First-principles data

## rhombohedral ordered Ba₀.₅Ca₀.₅Te in R3̄m
r2SCAN+rVV10 results
remark: without LO-TO splitting
highest optical phonon frequency at Γ: 187 1/cm

## rhombohedral cesium holmium bromide Cs₃Ho₂Br₉ in R3̄c
r2SCAN+rVV10 results
ΔE(VB1–VB2): 0.06 eV

## trigonal cadmium mercury zinc telluride CdHgZn₂Te₄ in P3m1
DFT-PBEsol results
stiffness matrix element C33: 87.12 GPa
stiffness matrix element C44: 14.26 GPa
Poisson's ratio (Hill): 0.329
longitudinal wave velocity of the polycrystalline aggregate: 3.256 km/s
polycrystalline shear wave velocity: 1.643 km/s
ΘD (elastic): 174.5 K

## orthorhombic intermetallic MnPd₅In₂ in Fmmm
DFT (r2SCAN) results
number of electrons in occupied 5p states per In atom: 2.1
centroid of the occupied In 5p PDOS (EF = 0): -3.94 eV